Calculations on K3CaPu2O6 (C2/m, #12) with r2SCAN+U yield a local magnetic moment on Pu of 4.04 μB. Calculations on Pu2Cl3F2 (C2/m, #12) with DFT-r2SCAN yield a local magnetic moment on Pu of 4.79 μB. Calculations on MnWMoO6 (Pc, #7) with r2SCAN+U yield a local magnetic moment on Mn of 4.13 μB and a local magnetic moment on Mo of -1.04 μB. Calculations on KSrTiF6 (Imma, #74) with r2SCAN+U yield a local magnetic moment on Ti of 0.71 μB. With DFT-r2SCAN, we obtain for Eu2GdOsO6 (R-3, #148) a local magnetic moment on Eu of 6.48 μB, a local magnetic moment on Gd of 6.82 μB, a local magnetic moment on Os of -1.16 μB and a local magnetic moment on O of -0.11 μB. With DFT-r2SCAN, we obtain for Fr5IrO6 (C2/m) a local magnetic moment on Ir of 0.76 μB. With r2SCAN+rVV10, we obtain for TlAgUS3 (Cmcm, #63) a local magnetic moment on U of 1.92 μB. Calculations on La3EuHf4O14 (R-3m) with DFT-r2SCAN yield a local magnetic moment on Eu of 5.98 μB. With DFT-r2SCAN, we obtain for BaEuInNbO6 (F-43m) a local magnetic moment on Eu of 6.87 μB. Calculations on CoRh4Zn2Ge (P4/mmm, #123) with DFT-r2SCAN yield a local magnetic moment on Co of 2.36 μB and a local magnetic moment on Rh of 0.30 μB. With r2SCAN+rVV10, we obtain for Sr6ZnN (C2/m, #12) a local magnetic moment on N of 0.04 μB. Calculations on SrNi3Rh4O12 (Im-3, #204) with r2SCAN+U yield a local magnetic moment on Ni of 1.47 μB, a local magnetic moment on Rh of -0.36 μB and a local magnetic moment on O of -0.09 μB. Calculations on RbKTcF6 (P-31c, #163) with DFT-r2SCAN yield a local magnetic moment on Tc of 1.74 μB and a local magnetic moment on F of 0.07 μB. Calculations on GdBi3Cr4O12 (Pm, #6) with r2SCAN+U yield a local magnetic moment on Gd of 6.86 μB. With DFT-r2SCAN, we obtain for HfNb3Co8 (P3m1, #156) a local magnetic moment on Hf of -0.27 μB. Calculations on Sr2CaNpO6 (P2_1/c, #14) with r2SCAN+U yield a local magnetic moment on Np of 1.05 μB.